First-principles data

Ru₃MnCu₃CaO₁₂ in R3̄; r2SCAN+U; spin polarisation at Fermi level 100 %